DFT results

- Ag₃CuI₄ (I4̄2m, No. 121): r2SCAN+rVV10 energy above hull 26 meV/atom, cohesive energy 2.66 eV/atom, density 5.73 g/cm³, formation energy with spin-orbit coupling -0.209 eV/atom
- LaHICl (P6₃mc, No. 186): r2SCAN+rVV10 energy above hull 3 meV/atom, cohesive energy 4.17 eV/atom, density 4.79 g/cm³, formation energy with spin-orbit coupling -1.832 eV/atom
- Sb2(HPO3)3 (P-1): r²SCAN energy above hull 48 meV/atom, cohesive energy 4.42 eV/atom, density 3.31 g/cm³, formation energy with spin-orbit coupling -1.605 eV/atom; vs lab value: density = 3.33 g/cm³ (triclinic, single crystal)
- LiAg₂PuO₄ (P2/m, No. 10): r²SCAN energy above hull 28 meV/atom, cohesive energy 4.56 eV/atom, density 7.67 g/cm³, formation energy with spin-orbit coupling -1.853 eV/atom